Calculated properties

Calculations on RbLiOsCl₆ (space group No. 149) with r²SCAN+rVV10 yield a site moments (Os) of 1.20 μB and a site moments (Cl) of 0.05 μB. Calculations on CrTeS (space group P3m1) (at 600 K) with r²SCAN+rVV10 (remark: metallic, and in good metals electrons carry most of the heat; the lattice part leaves out scattering by electrons, so may be too high) yield a lattice thermal conductivity within one 100 nm grain (a) of 2.6 W/(m K), a lattice thermal conductivity within one 100 nm grain (b) of 2.6 W/(m K) and a lattice thermal conductivity within one 100 nm grain (c) of 0.41 W/(m K). With DFT-r2SCAN, we obtain for the (10-10) surface of ZrRuAl (space group P-62m) (21.0 Å film) a mean distance to the nearest neighbour of 2.620 Å, a distance between the film's outermost nuclei of 19.12 Å and a shortest distance between two atoms of 2.526 Å. With DFT-r2SCAN, we obtain for Na₂ZnSi₂O₆ (space group No. 43) (absolute temperature 600 K) a cubic forces at classical thermal displacements percent of harmonic of 23, a four phonon percent of heat carrying phonons scattering of 28 and a tunnelling percent of conductivity of 46.